First-principles data

- Np3As4 (space group I-43d), 237Np Mössbauer spectrum: r2SCAN isomer shift against NpAl2 (Np) 11 mm/s